## YTiSbO6 in P312
r²SCAN+rVV10 results
density-of-states mass of the electrons: 1.27 mₑ
density-of-states mass of the holes: 14.13 mₑ
electrons' least distance to the next band, among the states near their edge: 0.60 eV
electron mass in the lightest direction: 0.87 mₑ
electron mass in the heaviest direction: 3.49 mₑ
distance from the electrons' edge to the other spin's: 0.00 eV

## ilmenite cadmium metatitanate in R-3
r2SCAN results
density-of-states mass of the electrons: 8.38 mₑ
density-of-states mass of the holes: 10.08 mₑ
electrons' least distance to the next band, among the states near their edge: 0.38 eV
electron mass in the lightest direction: 1.33 mₑ
electron mass in the heaviest direction: 3.77 mₑ
distance from the electrons' edge to the other spin's: 0.00 eV